Simulation summary

GGA-PBEsol run on HfTcH in P4/mmm finished: magnetic moment per formula unit = 0.00 μB
HSE12s run on Gd₃GaO in Pm3̄m (remark: not the ground state) finished: net magnetic moment per formula unit = 22.56 μB
r²SCAN run on ScIn in P4/mmm finished: magnetic moment per formula unit = 0.00 μB
HSEsol run on cubic gallium antimonide finished: net moment per formula unit = 0.00 μB
HSE run on ZnBeSi₂N₄ in Pc finished: magnetic moment = 0.00 μB per formula unit
vdW-DF-C09 run on Fe2O3 in R-3c (remark: other calculations of this phase find no net moment) finished: total magnetic moment = 2.00 μB per formula unit
RPBE run on Bi2CoFeO6 in R3 (remark: other calculations of this phase find no net moment) finished: total magnetic moment = 5.00 μB per formula unit
r2SCAN+U run on CaMgNp₂O₈ in Cmmm finished: net magnetic moment = 0.00 μB/formula unit
r²SCAN run on Fe₃GaGe₂ in P6/mmm finished: magnetic moment = 0.00 μB per formula unit
r2SCAN+U+rVV10 run on MnBr (manganese monobromide) in P2₁/m finished: net magnetic moment = 0.00 μB per formula unit
r2SCAN+rVV10 run on Mn₂Nb₂O₇ in C2/m (remark: not the ground state) finished: magnetic moment = 10.00 μB per formula unit
r²SCAN run on Y2NiRh3Ge4 in P-4m2 (remark: the magnetic order is undecided) finished: net magnetic moment = 0.96 μB per formula unit